Computed values

cobalt niobate (CoNb2O6) (P4_2/mnm) by r²SCAN -> volume of the unit cell 205.0 Å³, number of atoms in the cell 18
Ge2B2O5 (P1) by r²SCAN -> volume of the unit cell 329.9 Å³, number of atoms in the cell 27, volume per atom 12.22 Å³